r2SCAN with HSE06 band edges predicts that a Ge-on-Li antisite (Ge_Li) in CaLi₂GeO₄ (I4̄2m) (in the growth that favours it most) has a charge-state -3 formation energy (EF at the VB maximum) of 19.95 eV.

Eliashberg theory (on r2SCAN's linear response, with PBEsol's spin-orbit correction) gives NbTaC₂ (P6₃/mmc) a γ (r2SCAN, with SOC correction if any) of 2.11 mJ/(mol K²), an anisotropic Eliashberg Tc (r2SCAN, with any spin-orbit correction) of 0.0 K, a λ of 0.30, an isotropic Eliashberg Tc (r2SCAN, SOC-corrected where applicable) of 0.0 K, a r2SCAN λ⟨ω²⟩ with spin-orbit correction where applied of 633 meV² and an ω_log (r2SCAN, with any SOC correction) of 30.2 meV.

r²SCAN predicts that PaLiCSe (R3̄m) has an EFG Vzz (Se) of 4.28 ×10²¹ V/m² and a quadrupole asymmetry parameter for selenium of 0.00.

r²SCAN gives Fe₂DySi₂ (I4/mmm) a mean Fe spin magnetic moment including the spin polarization it induces of 2.5 μ_B.

r²SCAN predicts that AlBiBaO₄ (P2₁/m) has a first-neighbor distance r(Al–O) of 1.74 Å, a first-neighbor distance r(Bi–O) of 2.11 Å and a first-neighbor distance r(Ba–O) of 2.59 Å.

the learned potential PET-MAD, at its own relaxed structure and not DFT's predicts that LaHfSbO5 (P-4) has a volume after relaxation with a machine learning potential of 14.62 Å³/atom, a ML-potential energy of formation for structures optimised with the same potential of -3.039 eV/atom and a formation energy with respect to competing phases, with relaxations and energies from the same ML interatomic potential of 57 meV atom⁻¹.

r2SCAN+rVV10 with HSE06 band edges gives As on S's site in TlSbP2S6 (P21) (site 2a at 0.17 0.41 0.52) a N_unpaired (q = -1) of 0.00, a N_unpaired (q = -2) of 1 and a N_unpaired (q = -3) of 0.00.

r²SCAN predicts that MoW₂MgN₆ (R3m) has a crystallographic density Dx of 9.94 g/cm³ and a cohesive energy of the solid of 5.86 eV/atom.

HSE06, on the structure from r2SCAN+U predicts that Mn₃Na₄Sb₂O₁₀ (P1̄) has an electronic part of the relative permittivity (εel) of 3.38.

r²SCAN predicts that PdRh₆Nb₅ (Immm) has an absorption cross section per unit volume of a small sphere in water from 400 to 700 nm of 9.0 μm²/μm³ and an absorption cross section per unit volume of a small sphere in water from 700 to 1350 nm of 3.1 μm²/μm³.

r²SCAN gives WMo (Cm) a tungsten 5d occupation number per atom of 4.8, an occupied W 5d band centre relative to EF of -3.16 eV, a molybdenum 4d occupation number per atom of 5.2 and an occupied Mo 4d band centre relative to EF of -3.08 eV.

r2SCAN + SOC predicts that AuBaP (P6₃/mmc) (remark: The undoped crystal's own electrons and holes change the coefficient by 10 μV/K or more up to 10²⁰ per cm³ at 300 K, up to 10²⁰ at 600 K and up to 10²⁰ at 900 K, and the second set's often at heavier doping and lower temperature too. Those values, of which some even have their sign reversed, hang on the overlap, and on giving electrons and holes the same relaxation time. r2SCAN can close a real gap) has an intrinsic S at 300 K of -28 uV/K, an intrinsic S at 600 K of -35 uV/K and an intrinsic S at 900 K of -32 uV/K.

r2SCAN+SOC predicts that FeLaSi (P4/nmm) (-3% biaxial strain in the (100) plane) has a N(E) within ~0.2 eV of EF of 0.883 states/eV per atom, a strain energy of 14.29 meV atom⁻¹ and an average in-plane stress (σxx + σyy)/2 (tensile > 0) of -4.063 GPa.

r²SCAN predicts that ordered Ta₀.₈Nb₀.₂ (I4/m) has a first-neighbor distance r(Ta–Nb) of 2.84 Å.

r2SCAN+rVV10 gives Ga₃SbAs₂ (C2) an E_f of -0.34 eV/atom.

the study of a defect (r2SCAN, along one configuration coordinate) gives a Li atom occupying a Bi lattice site (Li_Bi) in V₂Bi₂₄O₄₁ (P222) a full width at half-maximum (FWHM) of the defect-related PL band at 300 K of 0.55 eV and a defect electron-phonon coupling strength (Huang-Rhys S) of 16.1.

vdW-DF2 predicts that HfCs₂Cl₄Br₂ (C2/m) has a cell volume per atom of 34.0 Å³/atom.

r²SCAN gives FeSi-type MnSi a crystallographic density Dx of 5.827 g/cm³, a mean distance to the closest neighbouring atom of 2.321 Å, a lattice parameter a of 4.557 Å and a ⟨dNN⟩ (Mn site, 13-fold coordination) of 2.607 Å. In experiments on it, the density is 5.9 g/cm³ (cubic) and a = 4.548 Å (B20 (FeSi type)).

PBEsol predicts that Zn₂HgBeTe₄ (R3m) has a bulk modulus B of 49 GPa.

r²SCAN gives Zn₂Ni₆Zr₃ (Im3̄m) a bare plasma frequency ωpl of 2.26 eV, an RMS Fermi velocity of 2.17 ×10⁵ m/s and a λ × ρ0 of 22.4 ×10⁻¹⁶ Ω m².

r2SCAN+rVV10 and r2SCAN gives CsErS2 (P63/mmc) an average longitudinal optical (LO) phonon energy of 34 meV.

r²SCAN predicts that InRh₂Ge (Pmmn) has a ⟨q_Bader⟩(Rh) of -0.56 e, a ⟨q_Bader⟩(In) of 0.63 e and a ⟨q_Bader⟩(Ge) of 0.49 e.

r2SCAN+rVV10 predicts that TlSO₂Cl (P2₁) has an energy above the convex hull of 71 meV atom⁻¹, a cohesive energy of the solid of 3.59 eV/atom, a crystallographic density Dx of 4.40 g/cm³ and an energy of formation including the spin-orbit interaction of -1.064 eV/atom.

MACE-MPA-0 (machine-learned potential) predicts that CsRbAgAs (P21/m) has an E_f of -0.36 eV/atom.

the study of doping limits (r2SCAN, against HSE06's band edges) gives CaB₄S₇ (Pmn2₁) an n-type doping limit below the CBM of 1.63 eV, a p-type dopability limit above the valence band edge of 0.52 eV and a larger of the doping-limit offsets EC − E_lim(n) and E_lim(p) − EV of 1.63 eV.

r2SCAN+rVV10 with HSE06 band edges gives a Zr-on-Ba antisite (Zr_Ba) in perovskite ZrBaS₃ (in the growth that favours it most) (remark: further charges may be stable) a ΔHf (EF = E_VBM + Eg/2) of -0.49 eV.

r²SCAN gives Co₃Ta (I4/mmm) an absorption cross section per unit volume of a small sphere in water from 400 to 700 nm of 7.3 μm²/μm³ and an absorption cross section per unit volume of a small sphere in water from 700 to 1350 nm of 3.3 μm²/μm³.

PBEsol predicts that the (0001) surface of Li2NiO2 (P-3m1) (9.9 Å film) has a specific surface energy of 0.43 J m⁻².

r²SCAN predicts that the (010) surface of TiSnO4 (Cmmm) (ending in O over TiSnO2) has a specific surface energy of 0.96 J m⁻².

r2SCAN + SOC predicts that V₂CSb (P6₃/mmc) has a MAE density of 0.31 MJ/m³ and a magnetocrystalline anisotropy energy of 0.053 meV per magnetic atom.

r2SCAN-L gives Zn3SSe2 (P3m1) a cell volume per atom of 21.9 Å³/atom.

PBE0 predicts that an O–Al defect pair (Oᵢ–Al_Ga) in monoclinic Ga₂O₃ has a binding energy Eb (energy cost of separating the pair) for Al_Ga⁰ + Oᵢ⁺¹ → (Al_Ga-Oᵢ)⁺¹ of 0.12 eV, a binding energy Eb (energy cost of separating the pair) for Al_Ga⁰ + Oᵢ⁰ → (Al_Ga-Oᵢ)⁰ of 0.12 eV and a binding energy Eb (energy cost of separating the pair) for Al_Ga⁰ + Oᵢ⁻² → (Al_Ga-Oᵢ)⁻² of 0.19 eV.